Calculated properties

When BaCu2Se2 (P-3m1, no. 164) is calculated with r2SCAN, the electron density of states mass is 0.16 m_e, the effective density of conduction states at 300 K is 1.6e+18 per cm³, the distance to the next conduction band is 0.65 eV, the hole mass is 0.61 m_e, the hole density of states mass is 1.2 m_e and the effective density of valence states at 300 K is 3.1e+19 per cm³. When dipotassium peroxide (Cmce, no. 64) is calculated with r2SCAN, the electron density of states mass is 1.8 m_e, the effective density of conduction states at 300 K is 6.2e+19 per cm³, the distance to the next conduction band is 1.00 eV, the hole mass is 8.3 m_e, the hole density of states mass is 9.3 m_e and the effective density of valence states at 300 K is 7.1e+20 per cm³. We ran r2SCAN+U+rVV10 on Fr3NaMn2Cl8 (P-3m1, no. 164) and found that its electron density of states mass is 0.46 m_e, its effective density of conduction states at 300 K is 7.8e+18 per cm³, its distance to the next conduction band of its spin is 0.41 eV, its hole mass is 5.3 m_e, its hole density of states mass is 9.2 m_e and its effective density of valence states at 300 K is 7e+20 per cm³. We ran r2SCAN+rVV10 on PbCu6O2(SeO3)2Cl5 (C2/m) and found that its electron density of states mass is 4.3 m_e, its effective density of conduction states at 300 K is 2.2e+20 per cm³, its distance to the next conduction band of its spin is 0.13 eV, its hole density of states mass is 17 m_e, its effective density of valence states at 300 K is 1.7e+21 per cm³ and its distance to the next valence band of its spin is 0.03 eV. When Bi2MgVO6 (P21/c, no. 14) is calculated with r2SCAN+U, the electron density of states mass is 2.4 m_e, the effective density of conduction states at 300 K is 9.4e+19 per cm³, the distance to the next conduction band of its spin is 0.03 eV, the distance to the conduction bottom of the other spin is 0.67 eV, the hole mass is 2.2 m_e and the hole density of states mass is 2.5 m_e. We ran r2SCAN+rVV10 on C10H12Se4 (P21/c, no. 14) and found that its electron density of states mass is 4.1 m_e, its effective density of conduction states at 300 K is 2.1e+20 per cm³, its distance to the next conduction band is 0.00 eV, its hole mass is 4.5 m_e, its hole density of states mass is 6.6 m_e and its effective density of valence states at 300 K is 4.3e+20 per cm³. When Ba2SmUO6 (I4/m, no. 87) is calculated with r2SCAN+U, the electron density of states mass is 5.6 m_e, the effective density of conduction states at 300 K is 3.3e+20 per cm³, the distance to the next conduction band of its spin is 0.06 eV, the hole density of states mass is 35 m_e, the effective density of valence states at 300 K is 5.1e+21 per cm³ and the distance to the next valence band of its spin is 1.36 eV. When C10H20Cl3NbO2 (P-1, no. 2) is calculated with r2SCAN+rVV10, the electron density of states mass is 14 m_e, the effective density of conduction states at 300 K is 1.3e+21 per cm³, the distance to the next conduction band is 0.00 eV, the hole mass is 32 m_e, the hole density of states mass is 15 m_e and the effective density of valence states at 300 K is 1.4e+21 per cm³. When Cs2SbBr6Cl (Fm-3m, no. 225) is calculated with r2SCAN+rVV10, the electron density of states mass is 0.23 m_e, the effective density of conduction states at 300 K is 2.7e+18 per cm³, the distance to the next conduction band is 3.87 eV, the hole mass is 0.68 m_e, the hole density of states mass is 6.7 m_e and the effective density of valence states at 300 K is 4.3e+20 per cm³. We ran r2SCAN on RbAgHfS3 (P21/m) and found that its electron density of states mass is 1.4 m_e, its effective density of conduction states at 300 K is 4.4e+19 per cm³, its distance to the next conduction band is 0.27 eV, its hole mass is 1.1 m_e, its hole density of states mass is 2.1 m_e and its effective density of valence states at 300 K is 7.7e+19 per cm³. We ran r2SCAN+rVV10 on Zr3I2Br4 (P3m1, no. 156) and found that its electron density of states mass is 2.2 m_e, its effective density of conduction states at 300 K is 7.9e+19 per cm³, its distance to the next conduction band is 0.06 eV, its hole mass is 0.68 m_e, its hole density of states mass is 1.4 m_e and its effective density of valence states at 300 K is 4.2e+19 per cm³. When CsRb2InP2 (Ibam, no. 72) is calculated with r2SCAN+rVV10, the electron density of states mass is 0.22 m_e, the effective density of conduction states at 300 K is 2.6e+18 per cm³, the distance to the next conduction band is 1.20 eV, the hole mass is 2.7 m_e, the hole density of states mass is 3.8 m_e and the effective density of valence states at 300 K is 1.9e+20 per cm³. When Li8PdO6 (R-3, no. 148) is calculated with r2SCAN, the electron density of states mass is 8.3 m_e, the effective density of conduction states at 300 K is 6.1e+20 per cm³, the distance to the next conduction band is 0.17 eV, the hole mass is 3.4 m_e, the hole density of states mass is 8.2 m_e and the effective density of valence states at 300 K is 5.9e+20 per cm³. We ran r2SCAN+rVV10 on K3LiNp2Te6 (C2/m, no. 12) and found that its electron density of states mass is 17 m_e, its effective density of conduction states at 300 K is 1.8e+21 per cm³, its distance to the next conduction band of its spin is 0.05 eV, its hole mass is 8.0 m_e, its hole density of states mass is 5.9 m_e and its effective density of valence states at 300 K is 3.6e+20 per cm³. When Ag3AsSe4 (Pmn21) is calculated with r2SCAN+rVV10, the electron density of states mass is 0.15 m_e, the effective density of conduction states at 300 K is 1.4e+18 per cm³, the distance to the next conduction band is 0.55 eV, the hole mass is 1.1 m_e, the hole density of states mass is 2.4 m_e and the effective density of valence states at 300 K is 9.4e+19 per cm³. We ran r2SCAN on NiSi64 (R-3m, no. 166) and found that its electron density of states mass is 1.4 m_e, its effective density of conduction states at 300 K is 4.1e+19 per cm³, its distance to the next conduction band is 0.05 eV, its hole mass is 0.33 m_e, its hole density of states mass is 1.0 m_e and its effective density of valence states at 300 K is 2.6e+19 per cm³.